We ran r2SCAN meta-GGA on ZrTaNi₆ (P-6m2, hexagonal) and found that its calculated band gap is 0.00 eV.
We ran DFT (PBEsol) on Ag₆Al₅GaO₁₂ (P-31m, trigonal) (in the Ag₆Al₅InO₁₂ lattice) and found that its calculated band gap is 1.38 eV.
When LiCuNb2O6 (R3) is calculated with an optimally tuned hybrid with spin-orbit coupling, the calculated band gap is 2.68 eV.
When LiCoVF₆ (P4₂nm, tetragonal) is calculated with r2SCAN+U, the calculated band gap is 1.86 eV.
When Bi₂O₂(SeO₃) (Cc, monoclinic) is calculated with r2SCAN+rVV10, the calculated band gap is 3.36 eV.
We ran HSE06@PBE on HfSSe (R3m) (+1.2% uniaxial strain along [1-100]) and found that its calculated band gap is 1.04 eV.
When NaZnF₃ (R3c, rhombohedral) is calculated with HSE06 hybrid DFT, the calculated band gap is 6.36 eV.
When B1 KBr is calculated with DFT (PBE), the calculated band gap is 4.46 eV. Measurements on it find a band gap of 7.4 eV (rock salt, mostly low-temperature values).